Computed values

We ran r2SCAN+U on monoclinic WCoYNaO6 [P2_1] and found that its B0 is 145 GPa. When tetragonal Sn2NiMgLa [P4/nmm] is calculated with r2SCAN, the B0 is 73 GPa. We ran r2SCAN on triclinic AlCu5Pt4 [P-1] and found that its B0 is 203 GPa. We ran r2SCAN on Y2CoIrB2N2 [P-4m2] and found that its B0 is 215 GPa.